Q: What does r²SCAN give for ordered Ti2Ga0.5Al0.5 (C2/m)?
A: The unscreened Drude ħω_p is 3.16 eV, the minimum principal-axis bare plasma energy ħω_p,min is 2.27 eV, the lowest bulk plasmon energy is 16.76 eV, the absorptance averaged over the solar spectrum in the opaque limit is 42 %, the visible light transmittance of a 10 nm film is 20 % and the hyperbolic bandwidth is 0.00 eV.

Q: What does r²SCAN give for Pt9SnSb2 (platinum tin antimonide) (P2/m)?
A: The electric field gradient (EFG) Vzz at tin nuclei is -1.17 ×10²¹ V/m², the Sn quadrupolar asymmetry parameter ηQ is 0.42, the electric field gradient (EFG) Vzz at antimony nuclei is 4.38 ×10²¹ V/m², the Sb quadrupolar asymmetry parameter ηQ is 0.83, the modulus of the antimony nuclear quadrupole coupling e²Qq/h is 57.5 MHz and the highest Sb NQR frequency is 15.6 MHz.

Task: estimate the r²SCAN+rVV10 result for the (111) surface of FeTiTe (F-43m) (no spin) (remark: may be polar).
Answer: surface energy 1.93 J/m²

Q: What does r²SCAN give for Sc3Se3S (I4132) (wavelength: 1000, thickness: 10)?
A: The lowest principal plasma energy is 2.76 eV, the ωp,mid/ωp,max (principal values) is 1, the width of the transparency window above the lowest plasmon is 0.00 eV, the R at 1000 nm is 9 %, the LSPR quality factor −ε′/ε″ (λ = 1000 nm) is 0.00 and the CIELAB L* is 62.

Q: What does r²SCAN with HSE06 band edges give for the lanthanum vacancy (VLa) in La3GaO6 (lanthanum gallium oxide) (Cmc21) (8b site (0.19, 0.39, 0.04))?
A: The ε(1−/0) − Ev is 1.57 eV, the Ec − ε(1−/0) is 3.91 eV, the ε(3−/1−) − Ev is 1.71 eV and the Ec − ε(3−/1−) is 3.77 eV.

Q: What does r²SCAN+U+rVV10 give for ordered Cs0.5K0.5FeCl4 (C2/m)?
A: The Curie–Weiss temperature is -2.4 K.

Q: What does r²SCAN give for Fe1 O6 Sb2 (P-31c)?
A: The average volume per atom is 11.3 Å³ per atom.

Task: estimate the r²SCAN+rVV10 result for Cs2TlLaO4 (cesium thallium lanthanum oxide) (I-4).
Answer: conduction-band effective mass parallel to the ab plane 0.63 m_0 and conduction-band effective mass along c 0.69 m_0

Q: What does r²SCAN give for Ag5Au4Zn2 intermetallic (P2/m)?
A: The volume-normalised absorption cross-section of a small spherical particle in water over 400–700 nm is 29 μm²/μm³ and the volume-normalised absorption cross-section of a small spherical particle in water over 700–1350 nm is 2.1 μm²/μm³.

Task: estimate the r²SCAN result for KCo5S8 (potassium cobalt sulfide) (C2/m).
Answer: valence-band separation Ev1 − Ev2 0.15 eV

Q: What does r²SCAN+rVV10 give for C11H13CuNO6 (P21)?
A: The bulk elastic modulus is 20 GPa.

Task: estimate the r²SCAN+U+rVV10 result for F6 Fe1 Ge2 (C2/c).
Answer: valence-band separation Ev1 − Ev2 within the VBM spin channel 0.38 eV

Q: What does r²SCAN give for Ca8P5Cl (I-4) (at 600 K)?
A: The κph is 1.2 W/mK, the lattice thermal conductivity κ_pure of isotopically pure material is 1.2 W/mK, the polycrystalline lattice thermal conductivity (100 nm grain size) is 1.1 W/mK, the lattice thermal diffusivity is 0.68 mm²/s, the constant-volume heat capacity is 1.70 MJ/(m³ K) and the heat-capacity-weighted phonon–phonon linewidth in per cent of frequency is 5.3.

Task: estimate the r²SCAN+rVV10 result for FeRu2S6 (P21/c) (no spin).
Answer: theoretical direct gap Eg^dir 0.80 eV

Q: What does r²SCAN+U give for Sr2LuFeO6 (strontium lutetium iron oxide) (Fm-3m)?
A: The minimum Fe–O interatomic distance is 1.85 Å, the minimum Lu–O interatomic distance is 2.13 Å and the minimum Sr–O interatomic distance is 2.82 Å.

Q: What does PET-MAD-S 1.6+D3(BJ) (machine-learned potential) give for PN2F5 (P1)?
A: The average volume per atom is 15.3 Å³ per atom.